When CrCuO4 (P-1, triclinic) is calculated with r²SCAN+U+rVV10, the volume of the unit cell (36 atoms) is 450.4 Å³. When SrO (P63/mmc) is calculated with rigid-ion Morse (force field), the unit cell volume is 83.94 Å³ and the number of formula units Z is 2. We ran r²SCAN+rVV10 on TlPdMg4 (I422, tetragonal) and found that its unit cell volume (Z = 2) is 251.0 Å³. When Ti5Te6 (C2/c, monoclinic) is calculated with r²SCAN+rVV10, the unit cell volume is 1066 Å³ and the number of formula units Z is 4.